Calculated properties

alpha-chromia; HSE06; volume of the conventional unit cell (hexagonal axes) 288.3 Å³; number of atoms in the cell 30; volume per atom 9.610 Å³
Na4FeF7 (F-43m); PBE+U; volume of the unit cell (48 atoms) 832.8 Å³
Ca2N (dicalcium nitride) (R-3m); MACE-MPA-0 (machine-learned potential); cell volume (hexagonal axes) 211.4 Å³; number of atoms in the cell 9
Al2SiO5 (Pnnm); r2SCAN; unit cell volume (Z = 4) 341.4 Å³
ZrCu2Zn (Fm-3m); r2SCAN; volume of the conventional unit cell (Z = 4) 233.8 Å³; volume per atom 14.61 Å³
RbPS3 (R3m); r2SCAN; volume of the conventional unit cell (hexagonal axes, Z = 9) 1393 Å³; volume per atom 30.95 Å³
PtTa2Te6 (C2/m); rev-vdW-DF2; cell volume V (18 atoms) 476.9 Å³
NaZn(OH)3 (sodium trihydroxozincate) (P42bc); r2SCAN; volume of the conventional unit cell 607.4 Å³; number of atoms in the cell 64
Cs2S2 (dicesium disulfide) (Immm); r2SCAN+rVV10; unit cell volume 331.8 Å³; number of formula units Z 2
Cs2SnBrI5 (I4mm); PET-MAD-S 1.6 (machine-learned potential); volume of the conventional unit cell 786.0 Å³; number of formula units Z 2
BaSr4O5 (R3m); r2SCAN; unit-cell volume (hexagonal axes) 533.1 Å³; number of formula units Z 3
HfSSe (P3m1); PET-OMAD-S+D3(BJ) (machine-learned potential); volume of the conventional unit cell (Z = 1) 64.12 Å³
CsCuF4 (I4/mcm); r2SCAN+rVV10; unit cell volume (24 atoms) 445.9 Å³
FrTlH (R-3m); r2SCAN+rVV10; conventional cell volume (hexagonal axes) 594.5 Å³; number of formula units Z 6
Li2MgPb (F-43m); r2SCAN; unit-cell volume 323.7 Å³; number of formula units Z 4; volume per atom 20.23 Å³
CaLaIr4As4 (P4/mmm); PET-MAD-S 1.6 (machine-learned potential); unit-cell volume (10 atoms) 191.0 Å³; volume per atom 19.10 Å³
Ir2PbGe (Pmc21); PET-OMAD-S (machine-learned potential); conventional cell volume 144.6 Å³; number of atoms in the cell 8
Ca3Cu2Hg2P4 (P-3m1); r2SCAN0; cell volume (Z = 1) 222.5 Å³; volume per atom 20.23 Å³
zinc-blende SnSi; SCAN; conventional cell volume 218.0 Å³; number of atoms in the cell 8
Y2Sc2AlInN6 (P2/m); PET-OMAD-S+D3(BJ) (machine-learned potential); unit cell volume (12 atoms) 141.5 Å³
CH3GeNO (Pnma); rVV10; cell volume (28 atoms) 349.1 Å³
Ba4Ga (I4/m); PBEsol; unit cell volume (Z = 2) 464.2 Å³
HfNbN (P4/nmm); mBEEF; conventional cell volume 82.26 Å³; number of atoms in the cell 6
gamma-nickel; r2SCAN; cell volume V (4 atoms) 42.13 Å³
W2Mo8AlNi (P-1); SevenNet-l3i5 (machine-learned potential); cell volume V (Z = 1) 186.8 Å³
Nb3AsP2 (Cm); PBE; unit cell volume 396.7 Å³; number of formula units Z 4; volume per atom 16.53 Å³
Zr3TaC (Pm-3m); PBEsol; volume of the conventional unit cell 91.57 Å³; number of formula units Z 1
LiLa2CuO2Se2 (P-4m2); PBEsol; volume of the unit cell (Z = 1) 142.0 Å³; volume per atom 17.74 Å³
CsZnInAs2 (C2/m); HSE06+D3; unit cell volume 535.2 Å³; number of atoms in the cell 20
NbTa4Mo4 (Imm2); HSE06; unit cell volume 300.7 Å³; number of formula units Z 2
CeLaFe2Pb2 (P4mm); PBEsol (remark: doubtful); volume of the conventional unit cell 142.6 Å³; number of formula units Z 1
Na2Bi2ZrTi3O12 (P4); r2SCAN; volume of the unit cell (20 atoms) 238.0 Å³